Simulation summary

AgInP2Se6 (space group P-31c, No. 163) by r²SCAN → In rms vibrational amplitude per axis at 0 K 4.5 pm, In rms vibrational amplitude per axis at 300 K 13.3 pm
Ga3N4Sc (space group Cm, No. 8) by r²SCAN → N rms vibrational amplitude per axis at 0 K 5.1 pm, N rms vibrational amplitude per axis at 300 K 6.9 pm, Sc rms vibrational amplitude per axis at 0 K 4.0 pm, Sc rms vibrational amplitude per axis at 300 K 6.7 pm, Ga rms vibrational amplitude per axis at 0 K 3.6 pm, Ga rms vibrational amplitude per axis at 300 K 6.4 pm
half-Heusler AsCdLi by r²SCAN → Li rms vibrational amplitude per axis at 0 K 9.8 pm, Li rms vibrational amplitude per axis at 300 K 14.4 pm, As rms vibrational amplitude per axis at 0 K 4.3 pm, As rms vibrational amplitude per axis at 300 K 9.6 pm, Cd rms vibrational amplitude per axis at 0 K 4.4 pm, Cd rms vibrational amplitude per axis at 300 K 11.3 pm
Be2CuGaTe4 (space group I-42m, No. 121) by r²SCAN → Be rms vibrational amplitude per axis at 0 K 7.1 pm, Be rms vibrational amplitude per axis at 300 K 10.6 pm, Cu rms vibrational amplitude per axis at 0 K 4.9 pm, Cu rms vibrational amplitude per axis at 300 K 11.0 pm, Ga rms vibrational amplitude per axis at 0 K 4.3 pm, Ga rms vibrational amplitude per axis at 300 K 9.5 pm
As4BeCdGe2 (space group I-4, No. 82) by r²SCAN → Be rms vibrational amplitude per axis at 0 K 7.1 pm, Be rms vibrational amplitude per axis at 300 K 10.5 pm, Ge rms vibrational amplitude per axis at 0 K 4.1 pm, Ge rms vibrational amplitude per axis at 300 K 8.7 pm, As rms vibrational amplitude per axis at 0 K 4.1 pm, As rms vibrational amplitude per axis at 300 K 8.8 pm
chalcopyrite As2MgSi by r²SCAN → Mg rms vibrational amplitude per axis at 0 K 6.1 pm, Mg rms vibrational amplitude per axis at 300 K 11.4 pm, Si rms vibrational amplitude per axis at 0 K 4.9 pm, Si rms vibrational amplitude per axis at 300 K 8.9 pm, As rms vibrational amplitude per axis at 0 K 4.3 pm, As rms vibrational amplitude per axis at 300 K 9.4 pm
orthorhombic K3S4Sb by r²SCAN → S rms vibrational amplitude per axis at 0 K 6.2 pm, S rms vibrational amplitude per axis at 300 K 15.0 pm, K rms vibrational amplitude per axis at 0 K 7.0 pm, K rms vibrational amplitude per axis at 300 K 18.6 pm, Sb rms vibrational amplitude per axis at 0 K 4.1 pm, Sb rms vibrational amplitude per axis at 300 K 12.7 pm
Cu2HgS4Si (space group Pmn21, No. 31) by r²SCAN → Si rms vibrational amplitude per axis at 0 K 4.8 pm, Si rms vibrational amplitude per axis at 300 K 8.5 pm, S rms vibrational amplitude per axis at 0 K 5.0 pm, S rms vibrational amplitude per axis at 300 K 9.6 pm, Cu rms vibrational amplitude per axis at 0 K 5.4 pm, Cu rms vibrational amplitude per axis at 300 K 12.6 pm